Simulation summary

| Compound | Space group | System | measured | Method | Remark | Theoretical bandgap energy [eV] |
|---|---|---|---|---|---|---|
| Sr2Cu4GeSb3 | P-4m2 | - | - | r2SCAN meta-GGA | - | 0.00 |
| InSBr | Pmn21 | - | - | HSE06+D3 | - | 2.77 |
| Ca₄Sn₂S₃O₅ | Pm | (001) biaxial strain, ε = -0.5% | - | HSE06 hybrid DFT | - | 1.91 |
| Zr5Hg | P4/mmm | on the lattice of Zr5Zn | - | DFT (PBEsol) | - | 0.00 |
| thorium ditelluride (ThTe₂) | P42₁2 | - | - | HSE06 hybrid DFT | - | 1.02 |
| ZrSnO₄ | P4̄2₁m | - | - | HSE06 hybrid DFT | - | 4.54 |
| Ti3Tc2Sn | P-3m1 | - | - | r2SCAN meta-GGA | - | 0.00 |
| BaSb2Al2O7 | R32 | +1.2% uniaxial strain along [11-20] | - | r2SCAN meta-GGA | - | 3.79 |
| ZrSnPt2Se8 | P1 | +2% biaxial strain in the (001) plane, other dimensions held | - | GW (G₀W₀@r2SCAN) | - | 1.24 |
| Fr₂Be₃S₄ | Ibam | - | - | HSE06 hybrid DFT | - | 3.90 |
| 3C-aluminum nitride | - | external pressure of 4 GPa | AlN (zincblende, F-43m) at ambient pressure: band gap 5.34 eV | GLLB-SC | - | 6.00 |
| Bi₂TeI | R3̄m | - | - | revTPSS | - | 0.00 |
| lithium tetraselenophosphate (Li₃PSe₄) | Pmn2₁ | external pressure of 3 GPa | - | M06 | - | 3.80 |
| Ga₅Al₃Se₇S | P3m1 | external pressure of 2 GPa | - | rev-vdW-DF2 | - | 0.78 |
| SrInI₃ | Cmcm | - | - | HSE06 hybrid DFT | - | 3.49 |
| rocksaline MgWN₂ | - | (0001) biaxial strain, ε = -1% | - | mBJ | - | 1.49 |
| CsAgCo₂Cl₈ | P1 | - | - | HSE06 hybrid DFT | - | 1.69 |
| chalcopyrite CuBSe₂ | I4̄2d | - | - | an optimally tuned hybrid with spin-orbit coupling | - | 2.51 |
| Ti₂RhPt | P4/mmm | - | - | r2SCAN meta-GGA | - | 0.00 |
| CaBeI4 | P21/c | - | - | HSE06 hybrid DFT | - | 4.62 |
| PdInSb | Fmmm | on the lattice of AgInSb | - | vdW-DF-C09 | - | 0.00 |
| Hf3SiO8 | I-42m | on the lattice of Hf3GeO8 | - | DD-RSH-CAM | - | 7.41 |
| ZrTiCu | P4/nmm | - | - | r2SCAN meta-GGA | - | 0.00 |
| In₂Ga₂AlN₅ | Imm2 | - | - | DFT (PBEsol) | - | 0.62 |
| Be2Si2AsP3 | C2 | - | - | HSEsol | - | 1.54 |
| PaFeSi2 | Pnma | - | - | r2SCAN meta-GGA | - | 0.00 |
| titanium monoselenide (TiSe) | Pnma | - | - | HSE12 | - | 0.00 |
| chalcopyrite zinc silicon phosphide | - | (100) biaxial strain, ε = +1% | unstrained ZnSiP2 (I-42d): band gap 2.2 eV (approximate value) | PBEsol+D3(BJ) | - | 1.24 |
| Na₂CaMnBr₆ | R3 | - | - | HSE06 hybrid DFT | - | 5.24 |
| Sm₃GaO₆ | Cmc2₁ | - | - | HSE06 hybrid DFT | 4f levels left out | 5.31 |
| TbLiS2 | R-3m | - | - | DFT (PBEsol) | - | 0.17 |
| CaLa₂Pd₂(100) slab | P4/mbm | 11.9 Å thick film | - | WC | - | 0.00 |